Simulation summary

DFT (PBEsol) predicts that orthorhombic Al₃As₂In₂Sb₃ (Imm2) has a unit cell volume of 571.4 Å³ and a number of atoms in the cell of 20. SOGGA predicts that tetragonal CdS₂SeZn₂ (I4̄m2) has a unit cell volume of 261.8 Å³, a number of formula units Z of 2 and a volume per atom of 21.82 Å³. r2SCAN meta-GGA gives rhombohedral AlGa₃O₆ (R3) a unit cell volume (hexagonal axes) of 280.3 Å³, a number of formula units Z of 3 and a volume per atom of 9.345 Å³. r2SCAN meta-GGA gives monoclinic Au₆MnZr (C2/m) a unit cell volume (16 atoms) of 282.9 Å³. DFT-LDA gives monoclinic Ga₃SSeTe (Cm) a unit cell volume (24 atoms) of 595.4 Å³. r²SCAN+rVV10 predicts that hexagonal Ca₅P₃ (P6₃/mcm) has a unit cell volume of 390.2 Å³, a number of atoms in the cell of 16 and a volume per atom of 24.39 Å³. PET-OMat-S (machine-learned potential) gives cubic LiPtTaZn (F4̄3m) a unit cell volume of 235.8 Å³, a number of formula units Z of 4 and a volume per atom of 14.73 Å³. SevenNet-0 (machine-learned potential) predicts that hexagonal rubidium fluoride (P6₃/mmc) has a unit cell volume of 111.4 Å³, a number of formula units Z of 2 and a volume per atom of 27.84 Å³. DFT (PBEsol) gives tetragonal Ba₂NbO₆Sn (P4/mmm) a unit cell volume of 144.6 Å³, a number of formula units Z of 1 and a volume per atom of 14.46 Å³. r2SCAN meta-GGA predicts that tetragonal MgPd₂Zn (P4/mmm) has a unit cell volume of 58.60 Å³, a number of formula units Z of 1 and a volume per atom of 14.65 Å³. r2SCAN meta-GGA predicts that tetragonal Cu₄Ga₂Zn₃ (P4/mmm) has a unit cell volume (Z = 1) of 120.7 Å³ and a volume per atom of 13.41 Å³. r2SCAN meta-GGA gives Na3Pd5F12 (C2/m) a unit cell volume of 568.8 Å³, a number of formula units Z of 2 and a volume per atom of 14.22 Å³. DFT (PBEsol) gives rhombohedral N₆TiY₈ (R3̄) a unit cell volume (hexagonal axes) of 768.1 Å³ and a number of atoms in the cell of 45. r²SCAN+rVV10 predicts that monoclinic PdS₆TaY₂ (P2₁/m) has a unit cell volume (Z = 2) of 368.4 Å³. r2SCAN meta-GGA gives cubic Ba₂EuO₆Re (Fm3̄m) a unit cell volume (Z = 4) of 614.8 Å³. OFR2 predicts that PdSi2 (Pnnm) has a unit cell volume of 94.17 Å³ and a number of formula units Z of 2. r2SCAN meta-GGA predicts that orthorhombic Cu₄GdY (Imm2) has a unit cell volume of 213.5 Å³ and a number of formula units Z of 2. DFT (PBEsol) gives monoclinic Bi₁₁F₃₆Ni (C2) a unit cell volume of 1235 Å³ and a number of formula units Z of 2. DFT (PBEsol) gives orthorhombic Ba₂Ir₂Zn (Immm) a unit cell volume (10 atoms) of 240.3 Å³. r2SCAN meta-GGA gives tetragonal BeSe₂Zn (I4̄2d) a unit cell volume (16 atoms) of 316.5 Å³ and a volume per atom of 19.78 Å³. r2SCAN meta-GGA predicts that HfNb2 (I4/mmm) has a unit cell volume (Z = 2) of 116.5 Å³ and a volume per atom of 19.42 Å³. r²SCAN+rVV10 gives hexagonal cupric selenide (P6₃mc) a unit cell volume of 79.16 Å³ and a number of atoms in the cell of 4. DFT (PBEsol) gives Mg5S3Se2 (R3m) a unit cell volume (hexagonal axes, 30 atoms) of 717.3 Å³. r2SCAN meta-GGA predicts that Ba6Nb5S17 (P1) has a unit cell volume of 705.3 Å³ and a number of formula units Z of 1.